First-principles data

Co7Ge (Pmm2) / r²SCAN / unit cell volume 88.06 Å³ / number of formula units Z 1
CuLiC2 (P4/mmm) / vdW-DF3-opt2 / unit-cell volume (4 atoms) 53.61 Å³
Cu2Co (P-3m1) / MACE-MPA-0 (machine-learned potential) / cell volume 34.68 Å³ / number of formula units Z 1
NbNiAl2 (Fm-3m) / r²SCAN / volume of the unit cell 229.1 Å³ / number of atoms in the cell 16
W3CsO9 (P6/mmm) / r²SCAN / volume of the conventional unit cell 181.3 Å³ / number of formula units Z 1
SnAs2Te4 (I-4m2) / PET-OMAD-S (machine-learned potential) / cell volume (14 atoms) 405.2 Å³ / volume per atom 28.94 Å³
Ni2LaB2C (I4/mmm) / MACE-MPA-0 (machine-learned potential) / cell volume V (12 atoms) 141.7 Å³
MnNa3H6 (R-3) / HSE06 / unit cell volume (hexagonal axes, Z = 3) 322.5 Å³ / volume per atom 10.75 Å³